Crystal, Space group, Method, Result
indium gallium sulfide InGaS2, P-6m2, PBE+D3(BJ), conventional cell volume 191.0 Å³; number of atoms in the cell 8; volume per atom 23.88 Å³
intermetallic Zr6Cr3CuIr2, Cmmm, r2SCAN+rVV10, conventional cell volume 418.0 Å³; number of formula units Z 2